We ran PBEsol on Rb2TaNbO6 (Pmm2) and found that its unit-cell volume is 132.5 Å³ and its number of formula units Z is 1.

We ran r2SCAN on Nb$_8$Sn$_3$AuC$_4$ (Imm2) and found that its volume of the conventional unit cell is 501.3 Å³ and its number of formula units Z is 2.

We ran r2SCAN on BiInO3 (Pna21) and found that its unit cell volume is 283.0 Å³ and its number of formula units Z is 4.

When ZrRuCo4 (F-43m) is calculated with r2SCAN, the unit-cell volume is 310.2 Å³ and the number of formula units Z is 4.